Simulation summary

Within r2SCAN+rVV10, PbEr2Se4 [Pnma] is found to have a volume of 26.8 Å3/atom.
Hf3Ni2IrCu3Al3 [Imm2] was studied in PBEsol, where its volume equals 14.4 Å3/atom.
Within DD-RSH-CAM, the Sn_Te defect in TeSeO4 [Cc] (remark: further charges may be stable) is found to have an E(0/2-) - E_VBM of 3.22 eV and an E_CBM - E(0/2-) of 2.03 eV.
Within the study of a defect (r2SCAN+rVV10, against HSE06's band edges), the Ti_Bi defect in bismuth disulfide [C2/m] is found to have a defect formation energy at mid-gap under the most favorable growth conditions of 1.70 eV.
Within HSE06, RuIrF6 [P312] is found to have a maximum magnitude of the atomic-sphere moment μ(Ru) of 0.66 Bohr magnetons.
Zn on S's site in wurtzite ZnS [P63mc] was studied in r2SCAN with HSE06 band edges, where its spectral width of the emission at T = 300 K (h⁺ capture, initial q = +1) equals 0.41 eV.
Within HSE06, the Si_As defect in ordered Ba0.5Ca0.5As [P-6m2] (substitution level 1/16) (remark: doubtful: it includes the strain energy of another functional's geometry) is found to have a substitutional energy of 2.29 eV.
olivine magnesium orthosilicate was studied in r2SCAN, where its electron Fröhlich coupling constant equals 1.86, its conduction-band polaron binding energy equals 163 meV, its electron polaron effective mass equals 0.61 mₑ, its valence-band Fröhlich constant equals 4.47, its stabilisation energy of the hole polaron equals 409 meV and its hole effective mass including the polaron correction equals 8.7 mₑ.
C15H12N4OS [P-1] was studied in HSE06, where its calculated smallest direct gap equals 3.58 eV and its calculated electronic band gap E_g with SOC included equals 3.56 eV.
Within r2SCAN+rVV10, PdHg(110) (P4/mmm) grown on Bi2O2Te(101) (I4/mmm) is found to have a minimum interfacial distance of 2.63 Å.
Li2ZrSnSe4 [P2/m] was studied in r2SCAN, where its EFG tensor eigenvalue V_zz for Zr equals -5.99 ×10²¹ V/m², its (V_xx − V_yy)/V_zz at the Zr site equals 0.04, its absolute value of eQV_zz/h at the zirconium nucleus equals 25.5 MHz, its position of the highest-frequency peak in the zirconium NQR spectrum equals 7.65 MHz, its EFG tensor eigenvalue V_zz for Sn equals 2.21 ×10²¹ V/m² and its (V_xx − V_yy)/V_zz at the Sn site equals 0.10.
Within r2SCAN, CoNi2Zn8 [Immm] is found to have an absolute value of eQV_zz/h at the nickel nucleus of 4.29 MHz and a position of the highest-frequency peak in the nickel NQR spectrum of 2.15 MHz.